{"compound": "orthorhombic Ho2Yb7O10", "space_group": "Cmcm", "method": "a learned potential, quasi-harmonic to first order, on a structure that the potential relaxed and DFT didn't", "mean linear thermal expansivity at 300 K calculated with a machine-learned force field (MLFF) [×10⁻⁶ K⁻¹]": 11.9, "MLIP-predicted mean CLTE, 300 K to 1000 K [×10⁻⁶ K⁻¹]": 13.0, "MLIP-predicted mode-averaged Gruneisen parameter at T = 300 K": 1.55, "thermal pressure coefficient at 300 K from a machine-learning potential [MPa/K]": 3.98, "lattice thermal expansion coefficient (1/a)(da/dT) at 300 K with an ML potential [×10⁻⁶ K⁻¹]": 11.2, "linear thermal expansion coefficient along the b axis at 300 K from a machine-learned potential [×10⁻⁶ K⁻¹]": 11.8}
{"compound": "tetragonal PrNi2As2", "space_group": "I4/mmm", "method": "a learned potential, quasi-harmonic to first order, on a structure that the potential relaxed and DFT didn't", "mean linear thermal expansivity at 300 K calculated with a machine-learned force field (MLFF) [×10⁻⁶ K⁻¹]": 13.0, "MLIP-predicted mean CLTE, 300 K to 1000 K [×10⁻⁶ K⁻¹]": 13.5, "MLIP-predicted mode-averaged Gruneisen parameter at T = 300 K": 2.06, "thermal pressure coefficient at 300 K from a machine-learning potential [MPa/K]": 4.92, "lattice thermal expansion coefficient (1/a)(da/dT) at 300 K with an ML potential [×10⁻⁶ K⁻¹]": 16.6, "linear thermal expansion coefficient along the b axis at 300 K from a machine-learned potential [×10⁻⁶ K⁻¹]": 16.6}
{"compound": "monoclinic Zn2V2O7", "space_group": "P21/c", "method": "a learned potential, quasi-harmonic to first order, on a structure that the potential relaxed and DFT didn't", "mean linear thermal expansivity at 300 K calculated with a machine-learned force field (MLFF) [×10⁻⁶ K⁻¹]": 7.6, "MLIP-predicted mean CLTE, 300 K to 1000 K [×10⁻⁶ K⁻¹]": 8.9, "MLIP-predicted mode-averaged Gruneisen parameter at T = 300 K": 0.92, "thermal pressure coefficient at 300 K from a machine-learning potential [MPa/K]": 2.41}
{"compound": "cubic BaRh4Sb12", "space_group": "Im-3", "method": "a learned potential, quasi-harmonic to first order, on a structure that the potential relaxed and DFT didn't", "mean linear thermal expansivity at 300 K calculated with a machine-learned force field (MLFF) [×10⁻⁶ K⁻¹]": 8.4, "MLIP-predicted mean CLTE, 300 K to 1000 K [×10⁻⁶ K⁻¹]": 8.7, "MLIP-predicted mode-averaged Gruneisen parameter at T = 300 K": 1.46, "thermal pressure coefficient at 300 K from a machine-learning potential [MPa/K]": 2.42, "lattice thermal expansion coefficient (1/a)(da/dT) at 300 K with an ML potential [×10⁻⁶ K⁻¹]": 8.4, "linear thermal expansion coefficient along the b axis at 300 K from a machine-learned potential [×10⁻⁶ K⁻¹]": 8.4}
{"compound": "orthorhombic NdBO3", "space_group": "Pnma", "method": "a learned potential, quasi-harmonic to first order, on a structure that the potential relaxed and DFT didn't", "mean linear thermal expansivity at 300 K calculated with a machine-learned force field (MLFF) [×10⁻⁶ K⁻¹]": 11.4, "MLIP-predicted mode-averaged Gruneisen parameter at T = 300 K": 1.70, "thermal pressure coefficient at 300 K from a machine-learning potential [MPa/K]": 4.04, "lattice thermal expansion coefficient (1/a)(da/dT) at 300 K with an ML potential [×10⁻⁶ K⁻¹]": 18.2, "linear thermal expansion coefficient along the b axis at 300 K from a machine-learned potential [×10⁻⁶ K⁻¹]": 9.1, "axial thermal expansivity (1/c)(dc/dT) at 300 K from an ML potential [×10⁻⁶ K⁻¹]": 6.9}
{"compound": "NbW3", "space_group": "Fm-3m", "method": "PET-MAD, quasi-harmonic to first order, on a structure that the potential relaxed and DFT didn't", "mean linear thermal expansivity at 300 K calculated with a machine-learned force field (MLFF) [×10⁻⁶ K⁻¹]": 5.5, "MLIP-predicted mean CLTE, 300 K to 1000 K [×10⁻⁶ K⁻¹]": 5.7, "MLIP-predicted mode-averaged Gruneisen parameter at T = 300 K": 1.38, "thermal pressure coefficient at 300 K from a machine-learning potential [MPa/K]": 3.31, "lattice thermal expansion coefficient (1/a)(da/dT) at 300 K with an ML potential [×10⁻⁶ K⁻¹]": 5.5, "linear thermal expansion coefficient along the b axis at 300 K from a machine-learned potential [×10⁻⁶ K⁻¹]": 5.5}
{"compound": "tetragonal Hf2WB2", "space_group": "P4/mbm", "method": "PET-OMAD, quasi-harmonic to first order (on a structure that the potential relaxed and DFT didn't)", "mean linear thermal expansivity at 300 K calculated with a machine-learned force field (MLFF) [×10⁻⁶ K⁻¹]": 6.0, "MLIP-predicted mean CLTE, 300 K to 1000 K [×10⁻⁶ K⁻¹]": 6.7, "MLIP-predicted mode-averaged Gruneisen parameter at T = 300 K": 1.36, "lattice thermal expansion coefficient (1/a)(da/dT) at 300 K with an ML potential [×10⁻⁶ K⁻¹]": 5.2, "linear thermal expansion coefficient along the b axis at 300 K from a machine-learned potential [×10⁻⁶ K⁻¹]": 5.2, "axial thermal expansivity (1/c)(dc/dT) at 300 K from an ML potential [×10⁻⁶ K⁻¹]": 7.6}
{"compound": "cubic BaAu4Ge12", "space_group": "Im-3", "method": "a learned potential, quasi-harmonic to first order, on a structure that the potential relaxed and DFT didn't", "mean linear thermal expansivity at 300 K calculated with a machine-learned force field (MLFF) [×10⁻⁶ K⁻¹]": 10.8, "MLIP-predicted mean CLTE, 300 K to 1000 K [×10⁻⁶ K⁻¹]": 11.2, "MLIP-predicted mode-averaged Gruneisen parameter at T = 300 K": 1.58, "thermal pressure coefficient at 300 K from a machine-learning potential [MPa/K]": 3.12, "lattice thermal expansion coefficient (1/a)(da/dT) at 300 K with an ML potential [×10⁻⁶ K⁻¹]": 10.8, "linear thermal expansion coefficient along the b axis at 300 K from a machine-learned potential [×10⁻⁶ K⁻¹]": 10.8}